tetragonal ZrO$_{2}$ / rigid-ion Morse (force field) (remark: doubtful) / unit cell volume 66.03 Å³ / number of formula units Z 2
Ru1 Sb2 Sc6 (P$\bar{6}$2m, No. 189) / r2SCAN / cell volume (9 atoms) 200.6 Å³